HSE gives RbAgPuCl6 (space group P-31c) a calculated electronic band gap of 1.8 eV.
r²SCAN gives Ca2Au3In4Si2 (space group Cmmm) an Im ε_inter at ħω = 0.5 eV of 64, an Im ε_inter at ħω = 0.75 eV of 34, an Im ε_inter at ħω = 1 eV of 26, an Im ε_inter at ħω = 1.25 eV of 20, an Im ε_inter at ħω = 1.5 eV of 18 and an Im ε_inter at ħω = 2 eV of 16.